crystal	functional	result
I4/mcm V5Si3(100) on P4/nmm BaZrN2(001)	r2SCAN+rVV10	shortest interfacial contact distance 1.90 Å; interface dipole potential step ΔV 2.76 eV
rhombohedral Ga2O3(01-12) covered by monoclinic Ni3Sn4(100)	r2SCAN+rVV10	shortest interfacial contact distance 1.98 Å
I41md TaP(001) on Pnma GeSe(100)	r2SCAN+rVV10	shortest interfacial contact distance 2.59 Å
P63/mmc Mg(10-10) on I41md NbAs(001)	r2SCAN+rVV10	shortest interfacial contact distance 2.68 Å